First-principles data

| Formula | Space group | Theory | Result |
|---|---|---|---|
| rhombohedral CaYB₂S₆ | R3̄ | DFT (r2SCAN) | volume of the unit cell (hexagonal axes) 684.4 Å³; number of atoms in the cell 30 |
| trigonal AlGeP | P3m1 | DFT (r2SCAN) | volume of the unit cell (Z = 2) 128.3 Å³ |
| tetragonal Ba₃SrZr₂Sn₂O₁₂ | I4mm | MACE-MPA-0 (machine-learned potential) | volume of the unit cell 595.0 Å³; number of atoms in the cell 40 |
| tetragonal Al₂SSe₂ | I4₁md | DFT-PBEsol | volume of the unit cell (20 atoms) 537.0 Å³; volume per atom 26.85 Å³ |